DFT results

With DFT-r2SCAN, we obtain for Fe1 Mn1 Ti1 (Imma) (remark: metallic, and in good metals electrons carry most of the heat) a bulk over shear modulus of 1.47, a longitudinal sound speed of 6.05 km/s, a transverse sound speed of 3.61 km/s, a mean sound speed of 4.00 km/s, a Debye temperature of 500 K and a minimum lattice thermal conductivity of 1.3 W/(m K).
Calculations on B1 O6 V3 (Pnma) with r²SCAN+U yield a bulk over shear modulus of 1.94, a longitudinal sound speed of 8.67 km/s, a transverse sound speed of 4.79 km/s, a mean sound speed of 5.33 km/s, a Debye temperature of 746 K and a minimum lattice thermal conductivity of 2.2 W/(m K).
With DFT-r2SCAN, we obtain for Hf3 Mo8 Sc1 (R3m) (remark: metallic, and in good metals electrons carry most of the heat) a bulk over shear modulus of 2.85, a longitudinal sound speed of 5.27 km/s, a transverse sound speed of 2.58 km/s, a mean sound speed of 2.89 km/s, a Debye temperature of 329 K and a minimum lattice thermal conductivity of 0.85 W/(m K).
With DFT-r2SCAN, we obtain for Ir1 Mn3 (P4/mmm) (remark: metallic, and in good metals electrons carry most of the heat) a bulk over shear modulus of 1.51, a longitudinal sound speed of 5.01 km/s, a transverse sound speed of 2.97 km/s, a mean sound speed of 3.29 km/s, a Debye temperature of 407 K and a minimum lattice thermal conductivity of 1.1 W/(m K).
With r²SCAN+rVV10, we obtain for La4 Se3 Zn1 (I4/mmm) (remark: metallic, and in good metals electrons carry most of the heat) a bulk over shear modulus of 1.90, a longitudinal sound speed of 4.28 km/s, a transverse sound speed of 2.38 km/s, a mean sound speed of 2.65 km/s, a Debye temperature of 258 K and a minimum lattice thermal conductivity of 0.54 W/(m K).
Calculations on Ti2TaPt3 (Imma) with DFT-r2SCAN (remark: metallic, and in good metals electrons carry most of the heat) yield a bulk over shear modulus of 2.13, a longitudinal sound speed of 4.90 km/s, a transverse sound speed of 2.63 km/s, a mean sound speed of 2.94 km/s, a Debye temperature of 350 K and a minimum lattice thermal conductivity of 0.91 W/(m K).
With DFT-r2SCAN, we obtain for As1 Au3 Ba2 Sn4 (P-4m2) (remark: metallic, and in good metals electrons carry most of the heat) a bulk over shear modulus of 2.83, a longitudinal sound speed of 3.22 km/s, a transverse sound speed of 1.58 km/s, a mean sound speed of 1.77 km/s, a Debye temperature of 176 K and a minimum lattice thermal conductivity of 0.40 W/(m K).
Calculations on In1 Mg3 Sr4 (P4/mmm) with DFT-r2SCAN (remark: metallic, and in good metals electrons carry most of the heat) yield a bulk over shear modulus of 1.59, a longitudinal sound speed of 3.68 km/s, a transverse sound speed of 2.15 km/s, a mean sound speed of 2.39 km/s, a Debye temperature of 215 K and a minimum lattice thermal conductivity of 0.41 W/(m K).
Calculations on Fe(NH$_3$)$_2$C$_2$O$_4$ (C2/c) with r²SCAN+U+rVV10 yield a bulk over shear modulus of 4.23, a longitudinal sound speed of 4.07 km/s, a transverse sound speed of 1.73 km/s, a mean sound speed of 1.95 km/s, a Debye temperature of 268 K and a minimum lattice thermal conductivity of 0.89 W/(m K).
Calculations on Ba1 Ga1 In1 Sr1 (Amm2) with DFT-r2SCAN (remark: metallic, and in good metals electrons carry most of the heat) yield a bulk over shear modulus of 1.79, a longitudinal sound speed of 3.07 km/s, a transverse sound speed of 1.73 km/s, a mean sound speed of 1.93 km/s, a Debye temperature of 174 K and a minimum lattice thermal conductivity of 0.33 W/(m K).
With DFT-r2SCAN, we obtain for Li5 Na1 Sn4 (R3m) (remark: metallic, and in good metals electrons carry most of the heat) a bulk over shear modulus of 3.15, a longitudinal sound speed of 3.18 km/s, a transverse sound speed of 1.50 km/s, a mean sound speed of 1.69 km/s, a Debye temperature of 179 K and a minimum lattice thermal conductivity of 0.43 W/(m K).
With DFT-r2SCAN, we obtain for In5 Mg1 Sc6 (Immm) (remark: metallic, and in good metals electrons carry most of the heat) a bulk over shear modulus of 2.38, a longitudinal sound speed of 4.50 km/s, a transverse sound speed of 2.33 km/s, a mean sound speed of 2.61 km/s, a Debye temperature of 276 K and a minimum lattice thermal conductivity of 0.64 W/(m K).
Calculations on Al2 Sr1 Zn1 (Cmcm) with DFT-r2SCAN (remark: metallic, and in good metals electrons carry most of the heat) yield a bulk over shear modulus of 1.49, a longitudinal sound speed of 4.93 km/s, a transverse sound speed of 2.94 km/s, a mean sound speed of 3.25 km/s, a Debye temperature of 342 K and a minimum lattice thermal conductivity of 0.75 W/(m K).
Calculations on As3 Mo2 (C2/m) with DFT-r2SCAN (remark: metallic, and in good metals electrons carry most of the heat) yield a bulk over shear modulus of 1.64, a longitudinal sound speed of 5.33 km/s, a transverse sound speed of 3.09 km/s, a mean sound speed of 3.43 km/s, a Debye temperature of 394 K and a minimum lattice thermal conductivity of 0.95 W/(m K).
With DFT-r2SCAN, we obtain for W2Mo6Cr (P-3m1) (remark: metallic, and in good metals electrons carry most of the heat) a bulk over shear modulus of 1.98, a longitudinal sound speed of 5.97 km/s, a transverse sound speed of 3.28 km/s, a mean sound speed of 3.66 km/s, a Debye temperature of 438 K and a minimum lattice thermal conductivity of 1.1 W/(m K).
With DFT-r2SCAN, we obtain for F1 Lu1 S1 (R-3m) a bulk over shear modulus of 2.07, a longitudinal sound speed of 4.66 km/s, a transverse sound speed of 2.53 km/s, a mean sound speed of 2.82 km/s, a Debye temperature of 318 K and a minimum lattice thermal conductivity of 0.78 W/(m K).
With DFT-r2SCAN, we obtain for Pr2 Zn17 (R-3m) (remark: metallic, and in good metals electrons carry most of the heat) a bulk over shear modulus of 1.46, a longitudinal sound speed of 4.78 km/s, a transverse sound speed of 2.86 km/s, a mean sound speed of 3.16 km/s, a Debye temperature of 374 K and a minimum lattice thermal conductivity of 0.92 W/(m K).
Calculations on AgZnGaS3 (Cm) with DFT-r2SCAN yield a bulk over shear modulus of 2.74, a longitudinal sound speed of 4.85 km/s, a transverse sound speed of 2.40 km/s, a mean sound speed of 2.70 km/s, a Debye temperature of 292 K and a minimum lattice thermal conductivity of 0.71 W/(m K).
Calculations on Co1 Rh3 V2 (Cmmm) with DFT-r2SCAN (remark: metallic, and in good metals electrons carry most of the heat) yield a bulk over shear modulus of 1.88, a longitudinal sound speed of 6.21 km/s, a transverse sound speed of 3.47 km/s, a mean sound speed of 3.86 km/s, a Debye temperature of 488 K and a minimum lattice thermal conductivity of 1.3 W/(m K).
Calculations on C$_{22}$H$_{32}$S$_4$ (P-1) with r²SCAN+rVV10 yield a bulk over shear modulus of 2.47, a longitudinal sound speed of 3.74 km/s, a transverse sound speed of 1.92 km/s, a mean sound speed of 2.15 km/s, a Debye temperature of 311 K and a minimum lattice thermal conductivity of 0.99 W/(m K).
Calculations on O6 Ti2 Zr1 (Cm) with DFT-r2SCAN yield a bulk over shear modulus of 2.68, a longitudinal sound speed of 7.66 km/s, a transverse sound speed of 3.82 km/s, a mean sound speed of 4.29 km/s, a Debye temperature of 565 K and a minimum lattice thermal conductivity of 1.7 W/(m K).
With r²SCAN+rVV10, we obtain for MgCdTe2 (P-4m2) a bulk over shear modulus of 3.05, a longitudinal sound speed of 3.48 km/s, a transverse sound speed of 1.66 km/s, a mean sound speed of 1.87 km/s, a Debye temperature of 172 K and a minimum lattice thermal conductivity of 0.36 W/(m K).
With DFT-r2SCAN, we obtain for Ba2NiC2 (P-3m1) (remark: metallic, and in good metals electrons carry most of the heat) a bulk over shear modulus of 2.49, a longitudinal sound speed of 4.10 km/s, a transverse sound speed of 2.10 km/s, a mean sound speed of 2.35 km/s, a Debye temperature of 247 K and a minimum lattice thermal conductivity of 0.57 W/(m K).
Calculations on As2 Ba2 Ni1 (C2/m) with r²SCAN+rVV10 (remark: metallic, and in good metals electrons carry most of the heat) yield a bulk over shear modulus of 1.76, a longitudinal sound speed of 3.89 km/s, a transverse sound speed of 2.21 km/s, a mean sound speed of 2.46 km/s, a Debye temperature of 244 K and a minimum lattice thermal conductivity of 0.51 W/(m K).
Calculations on As3 Fe2 Ti4 (Amm2) with DFT-r2SCAN (remark: metallic, and in good metals electrons carry most of the heat) yield a bulk over shear modulus of 1.73, a longitudinal sound speed of 6.29 km/s, a transverse sound speed of 3.59 km/s, a mean sound speed of 3.99 km/s, a Debye temperature of 485 K and a minimum lattice thermal conductivity of 1.3 W/(m K).
With DFT-r2SCAN, we obtain for C2 La2 N4 O1 (C2/c) a bulk over shear modulus of 2.54, a longitudinal sound speed of 5.52 km/s, a transverse sound speed of 2.80 km/s, a mean sound speed of 3.14 km/s, a Debye temperature of 389 K and a minimum lattice thermal conductivity of 1.1 W/(m K).
With DFT-r2SCAN, we obtain for Sr2MgRh4Ga3 (P-4m2) (remark: metallic, and in good metals electrons carry most of the heat) a bulk over shear modulus of 2.66, a longitudinal sound speed of 4.54 km/s, a transverse sound speed of 2.27 km/s, a mean sound speed of 2.55 km/s, a Debye temperature of 283 K and a minimum lattice thermal conductivity of 0.70 W/(m K).
Calculations on CaY2MgAu4 (R-3m) with DFT-r2SCAN (remark: metallic, and in good metals electrons carry most of the heat) yield a bulk over shear modulus of 3.63, a longitudinal sound speed of 3.38 km/s, a transverse sound speed of 1.52 km/s, a mean sound speed of 1.71 km/s, a Debye temperature of 183 K and a minimum lattice thermal conductivity of 0.46 W/(m K).
Calculations on As2 Cd1 (Pna2$_1$) with r²SCAN+rVV10 yield a bulk over shear modulus of 2.40, a longitudinal sound speed of 3.91 km/s, a transverse sound speed of 2.02 km/s, a mean sound speed of 2.26 km/s, a Debye temperature of 225 K and a minimum lattice thermal conductivity of 0.49 W/(m K).
Calculations on Al1 Bi2 O6 Sc1 (P2$_1$/c) with DFT-r2SCAN yield a bulk over shear modulus of 2.32, a longitudinal sound speed of 5.92 km/s, a transverse sound speed of 3.10 km/s, a mean sound speed of 3.46 km/s, a Debye temperature of 451 K and a minimum lattice thermal conductivity of 1.3 W/(m K).
With DFT-r2SCAN, we obtain for Al3 O8 Pb2 Sm1 (Pn-3m) a bulk over shear modulus of 2.13, a longitudinal sound speed of 5.42 km/s, a transverse sound speed of 2.91 km/s, a mean sound speed of 3.25 km/s, a Debye temperature of 390 K and a minimum lattice thermal conductivity of 1.0 W/(m K).
With DFT-r2SCAN, we obtain for Ti4ZnAlO2 (P-6m2) (remark: metallic, and in good metals electrons carry most of the heat) a bulk over shear modulus of 1.64, a longitudinal sound speed of 7.55 km/s, a transverse sound speed of 4.38 km/s, a mean sound speed of 4.86 km/s, a Debye temperature of 618 K and a minimum lattice thermal conductivity of 1.7 W/(m K).